Simulation summary

Sc2HfGe2 (P4/mbm) by r2SCAN meta-GGA -> ΔE_hull 96 meV atom⁻¹, cohesive energy (E_coh) 5.21 eV/atom, total density of states (TDOS) at EF 0.84 per eV per atom, bare electronic specific heat coefficient γ 9.85 mJ/(mol K²), ρ_calc 6.98 g/cm3, E_form (SOC) -0.773 eV/atom
MoAs (P-6m2) by PBEsol+DMFT -> Sommerfeld constant 2.348 mJ/(mol K²)
FeCr2Te4 (C2/m) by r2SCAN meta-GGA -> ΔE_hull 52 meV atom⁻¹, cohesive energy (E_coh) 3.27 eV/atom, total density of states (TDOS) at EF 0.30 per eV per atom, bare electronic specific heat coefficient γ 4.97 mJ/(mol K²), ρ_calc 6.50 g/cm3, E_form (SOC) -0.307 eV/atom
Ba6O5F (C2/m) by r2SCAN meta-GGA -> CV at 50 K 98 J/(mol K), CV at 100 K 197 J/(mol K), CV at 200 K 264 J/(mol K), CV at 298 K 282 J/(mol K), CV at 600 K 295 J/(mol K), CV at 1000 K 298 J/(mol K)
FeIr2 (Cmcm) by r2SCAN meta-GGA -> ΔE_hull 96 meV atom⁻¹, cohesive energy (E_coh) 6.35 eV/atom, total density of states (TDOS) at EF 0.86 per eV per atom, bare electronic specific heat coefficient γ 6.06 mJ/(mol K²), ρ_calc 17.95 g/cm3, E_form (SOC) -0.055 eV/atom
Y4Ru2Zn2BC (P4/mmm), 1 + 1 superlattice by PBEsol+DMFT -> Sommerfeld constant 16.55 mJ/(mol K²)
Tl3PO4 (P63) by r2SCAN meta-GGA -> CV at 50 K 75.2 J/(mol K), CV at 100 K 106.4 J/(mol K), CV at 200 K 136.8 J/(mol K), CV at 298 K 155.2 J/(mol K), CV at 600 K 182.4 J/(mol K), CV at 1000 K 192.8 J/(mol K); vs experiment: heat capacity 163.76 J/(mol K) (298 K)
LaFe2Al (R3m) by r2SCAN meta-GGA -> ΔE_hull 211 meV atom⁻¹, cohesive energy (E_coh) 4.23 eV/atom, total density of states (TDOS) at EF 0.51 per eV per atom, bare electronic specific heat coefficient γ 4.84 mJ/(mol K²), ρ_calc 5.59 g/cm3